YRu2 (Fd-3m)
functional: DFT (PBE)
net magnetization: 0.00 μB/atom

ordered Hf0.25Ti0.75O2 (Cm, no. 8), +3.6% equibiaxial strain in (001), other strain components zero
functional: DFT (PBE)
me*: 0.91 m0

Li3NbO4 (C2, no. 5)
functional: hybrid DFT (HSE06)
computed band gap: 4.55 eV

K2PtBr6 (Fm-3m), at 2 GPa
functional: DFT (LDA)
remark: doubtful
hole effective mass (harmonic mean over directions): 0.769 m0

Cs2V4O11 (Pmm2, no. 25)
functional: r²SCAN+rVV10
B0: 37 GPa

Lu2ReO4F5 (C2/c, no. 15)
functional: DFT (r2SCAN)
volume: 16.3 A^3/atom

NbPb8Se (P-3m1, no. 164)
functional: DFT (r2SCAN)
formation energy: -0.12 eV per atom

Sn2CGe (P-4m2, no. 115)
functional: PET-OMAD-S (machine-learned potential)
VRH shear modulus G: 31.13 GPa
VRH Young's modulus: 82.58 GPa
elastic modulus C11: 118.2 GPa
elastic modulus C12: 50.74 GPa
elastic modulus C13: 66.51 GPa
elastic modulus C33: 109.5 GPa

AlSb:Zn ([Zn] = 10^17.9 cm⁻³, growth temperature 520 °C, anion share 0.5)
functional: VASP (PBEsol)
remark: in holes, at the solubility limit
log10 of the maximum achievable doping in cm⁻³: 20.06

2H-CuYO2
functional: DFT (PBEsol)
volume: 15.1 A^3/atom

Li3AlP2 (Ibam)
functional: a fit to the RPA's screening (on r²SCAN's bands)
range-separation parameter μ: 1.17 Å⁻¹

NaCl-type SrS, under biaxial strain of +2.4% in the (001) plane
functional: DFT (LDA)
hole effective mass (harmonic mean over directions): 0.499 m0
energy relative to the unstrained structure: 12.15 meV per atom
average in-plane stress (tensile positive): 3.091 GPa